Task: estimate the HSE06 result for the W 4f7/2 core level of Y6WO12 [R-3].
Answer: core-electron binding energy (CEBE) measured from the VB top 32.90 eV

Task: estimate the r2SCAN+rVV10 result for rhombohedral ordered SnTe0.5Se0.5 [No. 160].
Answer: mean Bader basin volume V_Bader of Sn 27.3 Å^3, mean Bader basin volume V_Bader of Te 39.0 Å^3 and mean Bader basin volume V_Bader of Se 31.3 Å^3